Calculations on Pr on Li's site in LiScO2 (space group I41/amd) (in the growth that favours it most) with r2SCAN with HSE06 band edges yield an energy of defect formation with the Fermi level at the gap centre of -0.30 eV.
With r2SCAN with HSE06 band edges, we obtain for As on Ge's site in GeSi7 (space group P-43m) (in the growth that favours it most) an energy of defect formation with the Fermi level at the gap centre of 0.26 eV.
With r2SCAN with HSE06 band edges, we obtain for O replacing F (O_{F}) in BaGeF6 (space group #166) (growth conditions giving the lowest defect formation energy) an energy of defect formation with the Fermi level at the gap centre of 1.83 eV.
With r2SCAN with HSE06 band edges, we obtain for a vacant Se site (Va_{Se}) in CaYAuSe3 (space group #11) (crystallographic site 2e at (0.68, 0.25, 0.47), synthesis conditions most favoring the defect) (remark: further charges may be stable) an energy of defect formation with the Fermi level at the gap centre of 1.26 eV.
Calculations on Ge on B's site in LaB3O6 (space group C2/c) (site 8f at 0.23 0.43 0.08, in the growth that favours it most) with r2SCAN with HSE06 band edges yield an energy of defect formation with the Fermi level at the gap centre of 1.44 eV.
With r2SCAN with HSE06 band edges, we obtain for La replacing Sr (La_{Sr}) in SrAl2GeO6 (space group #15) (growth conditions giving the lowest defect formation energy) (remark: further charges may be stable) an energy of defect formation with the Fermi level at the gap centre of -0.17 eV.
Calculations on a vacant As site (Va_{As}) in Sr3Si2As4 (space group #15) (Wyckoff position 8f (0.24, 0.43, 0.25), at the chemical potential limit most favorable to the defect) with r2SCAN+rVV10 with HSE06 band edges (remark: further charges may be stable) yield an energy of defect formation with the Fermi level at the gap centre of 1.61 eV.
With r2SCAN+rVV10 with HSE06 band edges, we obtain for a vacant Br site (Va_{Br}) in InBr3 (space group #148) (growth conditions giving the lowest defect formation energy) an energy of defect formation with the Fermi level at the gap centre of 0.40 eV.